Computed values

In2TiO5 [Cmcm, No. 63] by PET-OMat-S (machine-learned potential) -> G_VRH 49.73 GPa, polycrystalline Young's modulus (Hill) 134.1 GPa, Voigt-Reuss-Hill Poisson ratio ν_VRH 0.348, polycrystalline P-wave velocity 6.310 km s⁻¹, aggregate shear-wave velocity V_S 3.043 km s⁻¹, Debye temperature derived from elastic moduli 424.4 K
Rh2PtTi2Al2 [P21/m], 2 + 2 superlattice by PET-OMat-S (machine-learned potential) -> G_VRH 64.35 GPa, polycrystalline Young's modulus (Hill) 169.5 GPa, Voigt-Reuss-Hill Poisson ratio ν_VRH 0.317, polycrystalline P-wave velocity 5.392 km s⁻¹, aggregate shear-wave velocity V_S 2.789 km s⁻¹, Debye temperature derived from elastic moduli 370.5 K